Computed values

PBE+D3(BJ) gives ordered W0.25Mo0.75S1.25Se0.75 (space group Cm) a shortest W nearest-neighbour distance of 2.399 angstrom and a d_max from W to its first coordination shell of 2.533 angstrom.
r²SCAN gives Na5Hf2F13 (space group C2/m) a net magnetic moment μ of 0.00 μB/atom.